Calculated properties

2H-TaSe2 (space group P63/mmc) was studied in optB86b-vdW, where its formation energy equals -0.82 eV/atom.
V3S2 (space group R32) was studied in LDA, where its formation energy equals -0.72 eV/atom.
Sn2La3Na3Se8 (space group R3m) was studied in r²SCAN, where its formation energy equals -1.63 eV/atom.
Mn3O4 (space group Pbam) was studied in r2SCAN+U, where its formation energy equals -1.98 eV/atom. In the lab, Mn3O4 (I41/amd) shows a formation enthalpy of -345 kcal/mol.
CaMg4SnSb2 (space group R-3m) was studied in vdW-DF-cx, where its formation energy equals -0.55 eV/atom.
Within r²SCAN, Sn2Ti6C5 (space group R-3m) is found to have a formation energy of -0.80 eV/atom.
Within r²SCAN, NiLi6Si2 (space group R-3m) is found to have a formation energy of -0.20 eV/atom.
Rh2MnTi (space group P4/mmm) was studied in r²SCAN, where its formation energy equals -0.74 eV/atom.